Calculated properties

## a-Ta0.51Al0.26Ge0.23O2.12
r2SCAN+rVV10 results
remark: a learned potential made the glass
mass density: 5.871 g/cm^3
elastic modulus: 86.543 GPa
mean cation coordination number: 4.938
mean bond length ⟨d⟩: 1.873 Å
energy of formation from the elements: -2.764 eV per atom

## orthorhombic Si3 Y2 [Immm]
r2SCAN+rVV10 results
ρ: 4.05 g/cm^3
E_coh: 5.22 eV per atom
DOS at the Fermi level: 0.401 per eV per atom

## monoclinic As1 Os1 Se1 [P2_1/c]
hybrid DFT (HSE06) results
ρ: 10.88 g/cm^3
average nearest-neighbor distance ⟨dNN⟩: 2.444 Å
lattice parameter a: 6.078 Å
lattice parameter b: 6.067 Å
lattice parameter c: 6.156 Å
β (conventional cell): 112.3 deg
experimental value: density 10.77 g/cm³ (arsenopyrite type, 298 K, X-ray density)

## amorphous silicon yttrium lanthanum oxynitride (Si0.48Y0.41La0.11O1.331N0.273)
a learned potential results
mass density: 4.238 g/cm^3
number density: 73.588 atoms/nm³
mean cation coordination number: 5.427

## rhombohedral Au1 Cu6 [R-3m]
DFT (r2SCAN) results
remark: elastically unstable
ρ: 11 g/cm^3

## olivine cadmium orthogermanate
DFT (r2SCAN) results
ρ: 6.22 g/cm^3
E_hull (compound itself excluded from the hull): -33 meV atom⁻¹
E_coh: 4.02 eV per atom
experimental value: density 6.4 g/cm³ (olivine, direct density measurement)

## orthorhombic Co1 S4 Y6 [Cmcm]
DFT (r2SCAN) results
ρ: 4.81 g/cm^3

## triclinic Fe1 Mn1 Se3 Sn1 [P-1]
r2SCAN+rVV10 results
ρ: 5.55 g/cm^3
E_hull (compound itself excluded from the hull): 82 meV atom⁻¹
E_coh: 3.84 eV per atom